Calculated properties

crystal & space group & system & method & remark & result \\
\hline
tetragonal BaHo2PdO5 & P4/mbm & T = 300 K & DFT (r2SCAN) & - & Λ_median of heat-carrying phonons 10 nm; thermal-conductivity-weighted median phonon group velocity 2.5 km s⁻¹; median heat-carrier lifetime 4.4 ps \\
tetragonal ScPd15Cu4 & P4/mmm & - & DFT (r2SCAN) & - & average volume per atom 14.4 Å³ per atom \\
monoclinic Pr4CoBr5 & C2/m & - & hybrid DFT (HSE06) & 4f levels left out & calculated smallest direct band-gap energy Eg,dir 0.32 eV \\
trigonal Sr3Mn2RhO9 & P-3m1 & - & r2SCAN+U & - & real part of the dielectric function at 633 nm 2.5; imaginary part of the dielectric function at 633 nm 7.3 \\